| Formula | Space group | Method | 300 K mean free path of conduction electrons [nm] | Resistivity due to electron-phonon scattering at 300 K [micro-ohm cm] |
|---|---|---|---|---|
| tetragonal V5SiC2 | No. 140 | phonons alone in r2SCAN, at 300 K | 6.6 | 25.97 |